Q: What does r2SCAN meta-GGA give for MgSn (space group Pmmn)?
A: The total DOS at the Fermi energy calculated with SOC is 0.32 per eV per atom.

Task: estimate the r2SCAN meta-GGA result for Sc3CuAu2Zn3 (space group P-62m).
Answer: total DOS at the Fermi energy calculated with SOC 0.55 per eV per atom

Task: estimate the r2SCAN meta-GGA result for Rh7Sb (space group Fm-3m, no. 225).
Answer: total DOS at the Fermi energy calculated with SOC 1.03 per eV per atom

Q: What does r2SCAN meta-GGA give for Y3ZnSn2 (space group Pnma, no. 62)?
A: The total DOS at the Fermi energy calculated with SOC is 0.51 per eV per atom.

Task: estimate the r2SCAN+rVV10 result for YSnSe (space group I4/mmm, no. 139).
Answer: total DOS at the Fermi energy calculated with SOC 0.38 per eV per atom

Task: estimate the r2SCAN meta-GGA result for Hf3Ni5 (space group Cmcm).
Answer: total DOS at the Fermi energy calculated with SOC 0.63 per eV per atom and E_coh (SOC) 5.58 eV/atom

Q: What does r2SCAN meta-GGA give for Ag2PbRhF8 (space group P2/m, no. 10)?
A: The total DOS at the Fermi energy calculated with SOC is 0.44 per eV per atom.

Q: What does r2SCAN meta-GGA give for Pd9GaSb2 (space group P4/mmm, no. 123)?
A: The total DOS at the Fermi energy calculated with SOC is 0.36 per eV per atom.

Q: What does r2SCAN+rVV10 give for La5Si2Te2 (space group Cmce)?
A: The total DOS at the Fermi energy calculated with SOC is 0.51 per eV per atom.

Q: What does r2SCAN meta-GGA give for PuRh3B2 (space group P6/mmm, no. 191)?
A: The total DOS at the Fermi energy calculated with SOC is 0.77 per eV per atom.

Task: estimate the r2SCAN meta-GGA result for YHfNi (space group P4/nmm, no. 129).
Answer: total DOS at the Fermi energy calculated with SOC 0.96 per eV per atom and E_coh (SOC) 5.21 eV/atom

Q: What does r2SCAN meta-GGA give for Zr6FeBi2 (space group P-62m, no. 189)?
A: The total DOS at the Fermi energy calculated with SOC is 0.63 per eV per atom.

Task: estimate the r2SCAN+rVV10 result for Sn5PTe4 (space group Imm2, no. 44).
Answer: total DOS at the Fermi energy calculated with SOC 0.37 per eV per atom

Task: estimate the r2SCAN meta-GGA result for WRh5Pt2 (space group I4/mmm, no. 139).
Answer: total DOS at the Fermi energy calculated with SOC 0.68 per eV per atom and E_coh (SOC) 5.73 eV/atom

Q: What does r2SCAN meta-GGA give for ScHf2Co3 (space group P4/mmm, no. 123)?
A: The total DOS at the Fermi energy calculated with SOC is 0.36 per eV per atom and the E_coh (SOC) is 5.40 eV/atom.

Task: estimate the r2SCAN meta-GGA result for ScHf5N4 (space group C2/m).
Answer: total DOS at the Fermi energy calculated with SOC 0.33 per eV per atom and E_coh (SOC) 6.91 eV/atom

Q: What does r2SCAN meta-GGA give for La4HfN5 (space group I4)?
A: The total DOS at the Fermi energy calculated with SOC is 0.21 per eV per atom and the E_coh (SOC) is 6.14 eV/atom.

Q: What does r2SCAN meta-GGA give for MgZrIrPt (space group I-4m2, no. 119)?
A: The total DOS at the Fermi energy calculated with SOC is 0.28 per eV per atom and the E_coh (SOC) is 5.61 eV/atom.

Q: What does r2SCAN meta-GGA give for Sc2HfNi4Si4 (space group Immm, no. 71)?
A: The total DOS at the Fermi energy calculated with SOC is 0.58 per eV per atom and the E_coh (SOC) is 5.48 eV/atom.

Q: What does r2SCAN meta-GGA give for La2Mg3Sn4 (space group Cmce)?
A: The total DOS at the Fermi energy calculated with SOC is 0.40 per eV per atom.

Q: What does r2SCAN meta-GGA give for Hf4MnBi2 (space group I4/mcm, no. 140)?
A: The total DOS at the Fermi energy calculated with SOC is 0.49 per eV per atom.

Task: estimate the r2SCAN meta-GGA result for La2Rh3Sn (space group R-3m, no. 166).
Answer: total DOS at the Fermi energy calculated with SOC 0.50 per eV per atom

Q: What does r2SCAN meta-GGA give for Mg5Pd6Bi (space group Cmmm, no. 65)?
A: The total DOS at the Fermi energy calculated with SOC is 0.35 per eV per atom.

Q: What does r2SCAN meta-GGA give for Cs2AgAu (space group Amm2)?
A: The total DOS at the Fermi energy calculated with SOC is 0.06 per eV per atom.